BaTl (Pm-3m) by hybrid DFT (HSE06) -> magnetic moment per formula unit 0.00 μB